Calculated properties

HSE06 with spin-orbit coupling run on Ag2PdCl4 (space group C2/m) finished: computed electronic band gap = 1.99 eV
hybrid DFT (HSE06) run on TlCa2SbTe4 (space group C2/c, #15) finished: computed electronic band gap = 1.50 eV
hybrid DFT (HSE06) run on Ba3In2N2 (space group Cmcm, #63) finished: computed electronic band gap = 0.00 eV
hybrid DFT (HSE06) run on CsAsSe2 (space group Cm) finished: computed electronic band gap = 2.15 eV
hybrid DFT (HSE06) run on BN (space group Immm) finished: computed electronic band gap = 5.04 eV; vs experiment: BN (phase not stated): band gap 6.4 eV (300 K, indirect)
hybrid DFT (HSE06) run on KCN (space group P4mm, #99) finished: computed electronic band gap = 5.74 eV
hybrid DFT (HSE06) run on PdUO4 (space group I4/mmm, #139) finished: computed electronic band gap = 1.69 eV
hybrid DFT (HSE06) run on KCa2In (space group Fm-3m, #225) finished: computed electronic band gap = 0.35 eV